Calculated properties

According to DFT-r2SCAN, AgCrSe2 (space group R-3m) has a net moment per formula unit of 0.00 μB. At the DFT-r2SCAN level, VRh (space group Pm-3m) shows a total magnetic moment of 1.97 μB/formula unit. At the DFT-r2SCAN level, Ca3IrZn2 (space group Pnma) shows a net magnetisation of 0.00 μB per formula unit. At the r2SCAN+rVV10 level, YIn2Se4 (space group R-3m) shows a magnetic moment of 0.00 μB/formula unit. At the DFT-r2SCAN level, Na4AgCoO4 (space group Pmn2_1) shows a magnetic moment per formula unit of 0.00 μB. According to DFT-r2SCAN, VFe4Co3Be16 (space group P-43m) has a net moment of 12.44 μB/formula unit. At the r2SCANh level, CuZn7Ta16O48 (space group C2/m) (remark: the magnetic order is undecided) shows a magnetic moment per formula unit of 1.00 μB. At the r2SCAN+D3 level, orthorhombic EuMnO3 shows a total magnetic moment of 2.85 μB/formula unit. At the r2SCAN+rVV10 level, CaTiSb2 (space group R-3m) shows a total spin moment of 0.00 μB per formula unit. According to DFT-r2SCAN, SmRu2Si2 (space group I4/mmm) (remark: 4f moments left out) has a net magnetisation of 0.00 μB per formula unit. At the optB86b-vdW+SOC level, BaMn2PAs (space group I4mm) (remark: other calculations of this phase find no net moment) shows a total magnetic moment of 2.91 μB per formula unit. According to DFT-r2SCAN, DyAlO3 (space group Pnma) (remark: 4f moments left out) has a magnetic moment per formula unit of 0.00 μB. According to r2SCAN+U, Mn3V2Si3O12 (space group Ia-3d) (remark: the magnetic order is undecided) has a total magnetic moment of 19.0 μB/formula unit. At the DFT-r2SCAN level, Ti3AlCo4 (space group Im-3m) (remark: another spin order may be lower) shows a total spin moment per formula unit of 2.92 μB. According to DFT-r2SCAN, BaSrIn2Se5 (space group Pna2_1) has a magnetic moment per formula unit of 0.00 μB. At the DFT-r2SCAN level, Al16As7P9 (space group P2/m) shows a total spin moment per formula unit of 0.00 μB.